Calculated properties

crystal & symmetry & theory & remark & result \\
\hline
Al5Rh6Mg & Immm & DFT (r2SCAN) & metallic, and in good metals electrons carry most of the heat & B/G 1.69; compressional wave velocity 6.67 km/s; transverse wave speed c_T 3.83 km/s; Debye velocity 4.26 km/s; Debye temperature 534 K; κ_L,min 1.4 W/mK \\
CaAg2O2Br2 & C2/m & r2SCAN+rVV10 & - & average volume per atom 19 A^3/atom \\